DFT results

barite-type SrSO4, negative charge carriers (e⁻) / HSE06+SOC / Seebeck coefficient at 900 K (doping 1e+18 per cm³): -542 μV/K / Seebeck coefficient at 900 K (doping 1e+19 per cm³): -345 μV/K / Seebeck coefficient at 900 K (doping 1e+20 per cm³): -162 μV/K
antarcticite (CaCl2·6H2O), negative charge carriers (e⁻) / HSE06+SOC / Seebeck coefficient at 900 K (doping 1e+18 per cm³): -537 μV/K / Seebeck coefficient at 900 K (doping 1e+19 per cm³): -340 μV/K / Seebeck coefficient at 900 K (doping 1e+20 per cm³): -158 μV/K